Task: estimate the r²SCAN with HSE06 band edges result for a Mg_{In} center in cubic AgIn5S8 in F-43m (multiplicity 4, Wyckoff letter c, fractional position 0.25, 0.25, 0.25) (remark: further charges may be stable).
Answer: (+1/−1) charge transition level above the VBM 0.18 eV and (+1/−1) charge transition level below the CBM 0.76 eV

Q: What does HSE give for a Sm_{Cd} center in orthorhombic ordered Cd0.2Zn0.8Se0.8S0.2 in Imm2 (remark: 4f levels left out)?
A: The (+1/0) charge transition level above the VBM is 2.28 eV and the donor ionization energy (+1/0) is 0.02 eV.

Q: What does r²SCAN+rVV10 with HSE06 band edges give for a Co_{Pd} center in orthorhombic BaPdS2 in Cmcm (remark: further charges may be stable)?
A: The (+1/0) charge transition level above the VBM is 0.62 eV and the donor ionization energy (+1/0) is 0.58 eV.

Task: estimate the HSE result for the N_{O}-Li_{i} complex in monoclinic HfO2 in P21/c (remark: some electrons of N_O–Li_i(-2) may be the host's own).
Answer: (0/−2) charge transition level above the VBM 5.63 eV and (0/−2) charge transition level below the CBM 0.06 eV

Task: estimate the HSE result for a Cl_{O} center in orthorhombic ordered Ba0.75Sr0.25O in Cmmm (Wyckoff site 4h, x = 0.26, y = 0, z = 0.5) (remark: further charges may be stable).
Answer: (+1/0) charge transition level above the VBM 3.40 eV and donor ionization energy (+1/0) 0.00 eV

Q: What does PBE0 give for the Nb_{Zr}-V_{Zr} complex in monoclinic ZrO2?
A: The (−3/−4) charge transition level above the VBM is 5.03 eV.

Q: What does PBE0 give for a Mg_{Ge} center in alpha-quartz GeO2 in P3121 (remark: the host may rearrange around Mg_Ge(+1); the host may rearrange around Mg_Ge(+2))?
A: The (+2/+1) charge transition level above the VBM is 1.10 eV.

Task: estimate the DD-RSH-CAM result for an Al_{Ge} center in triclinic ordered Ge0.1875Si0.8125 in P1 (position 1a, x/a = 0.5, y/b = 0.82, z/c = 0.06).
Answer: acceptor ionization energy (0/−1) 0.03 eV and (0/−1) charge transition level below the CBM 1.01 eV

Task: estimate the r²SCAN with HSE06 band edges result for Ce on Li's site in Li3BO3 in P21/c (site 4e at 0.01 0.23 0.48) (remark: further charges may be stable).
Answer: (+3/+2) charge transition level above the VBM 1.13 eV, (+3/+2) charge transition level below the CBM 6.14 eV, (+2/+1) charge transition level above the VBM 4.64 eV, (+2/+1) charge transition level below the CBM 2.63 eV, (+1/0) charge transition level above the VBM 5.19 eV and donor ionization energy (+1/0) 2.08 eV

Q: What does HSE give for a P_{Si} center in monoclinic Cu2SiSe3 in Cc?
A: The (+1/0) charge transition level above the VBM is 0.24 eV, the donor ionization energy (+1/0) is 1.15 eV, the acceptor ionization energy (0/−1) is 0.65 eV and the (0/−1) charge transition level below the CBM is 0.75 eV.

Task: estimate the HSE result for a Sr_{Ba} center in rhombohedral Ba2SrWO6 in R-3.
Answer: (+2/0) charge transition level above the VBM 1.03 eV and (+2/0) charge transition level below the CBM 3.40 eV

Q: What does r²SCAN+rVV10 with HSE06 band edges give for a V_{S} center in monoclinic Ta2PdS6 in C2/m (4i site at (0.34, 0, 0.46)) (remark: further charges may be stable)?
A: The (+2/+1) charge transition level above the VBM is 0.23 eV, the (+2/+1) charge transition level below the CBM is 0.07 eV, the (+1/0) charge transition level above the VBM is 0.29 eV and the donor ionization energy (+1/0) is 0.02 eV.

Q: What does HSE give for a H_{i} center in orthorhombic HgP2 in Pna21?
A: The (+1/−1) charge transition level above the VBM is 1.32 eV and the (+1/−1) charge transition level below the CBM is 0.60 eV.

Task: estimate the HSE result for a Cl_{i} center in cubic Rb2PtCl6 in Fm-3m.
Answer: (+1/−1) charge transition level above the VBM 1.76 eV and (+1/−1) charge transition level below the CBM 1.39 eV

Q: What does r²SCAN with HSE06 band edges give for a N_{Ga} center in orthorhombic Ga2AlN3 in Imm2?
A: The (+2/+1) charge transition level above the VBM is 0.73 eV, the (+2/+1) charge transition level below the CBM is 3.03 eV, the (+1/0) charge transition level above the VBM is 2.20 eV, the donor ionization energy (+1/0) is 1.57 eV, the acceptor ionization energy (0/−1) is 2.21 eV and the (0/−1) charge transition level below the CBM is 1.56 eV.

Task: estimate the r²SCAN with HSE06 band edges result for a Ba_{La} center in monoclinic Ba2LaAg5S6 in C2/m.
Answer: acceptor ionization energy (0/−1) 0.06 eV and (0/−1) charge transition level below the CBM 2.19 eV

Task: estimate the HSE result for a Ge_{Ga} center in orthorhombic Ga2GeO5 in Cmcm (remark: further charges may be stable).
Answer: (+1/0) charge transition level above the VBM 4.53 eV and donor ionization energy (+1/0) 0.02 eV

Task: estimate the r²SCAN with HSE06 band edges result for Al on Mg's site in Mg2NF in I41/amd.
Answer: (+1/0) charge transition level above the VBM 3.56 eV and donor ionization energy (+1/0) 0.04 eV

Task: estimate the r²SCAN with HSE06 band edges result for O on F's site in tetragonal LaOF in P4/nmm (remark: further charges may be stable).
Answer: acceptor ionization energy (0/−1) 1.40 eV and (0/−1) charge transition level below the CBM 4.96 eV

Q: What does r²SCAN with HSE06 band edges give for a V_{Sr} center in monoclinic ordered Sr0.25Ca0.75HfO3 in Pm (remark: further charges may be stable)?
A: The (+3/+2) charge transition level above the VBM is 0.63 eV, the (+3/+2) charge transition level below the CBM is 5.44 eV, the (−1/−2) charge transition level above the VBM is 1.36 eV and the (−1/−2) charge transition level below the CBM is 4.71 eV.

Q: What does r²SCAN with HSE06 band edges give for Si on B's site in Ba2Mg(BO3)2 in R-3m?
A: The (+1/0) charge transition level above the VBM is 3.33 eV, the donor ionization energy (+1/0) is 3.28 eV, the acceptor ionization energy (0/−1) is 3.48 eV and the (0/−1) charge transition level below the CBM is 3.12 eV.

Task: estimate the HSE result for Te vacancy in CsErCdTe3 in Cmcm (site 8f at 0 0.38 0.54) (remark: further charges may be stable; 4f levels left out).
Answer: (+2/0) charge transition level above the VBM 0.68 eV and (+2/0) charge transition level below the CBM 1.52 eV

Q: What does r²SCAN+rVV10 with HSE06 band edges give for an As_{Ag} center in monoclinic K2AgAs3Se6 in P21/c (remark: further charges may be stable)?
A: The (+2/0) charge transition level above the VBM is 0.66 eV and the (+2/0) charge transition level below the CBM is 1.48 eV.

Task: estimate the HSE result for W on Ta's site in LuTaO4 in I41/a.
Answer: (+1/0) charge transition level above the VBM 3.87 eV, donor ionization energy (+1/0) 2.14 eV, acceptor ionization energy (0/−1) 4.46 eV and (0/−1) charge transition level below the CBM 1.55 eV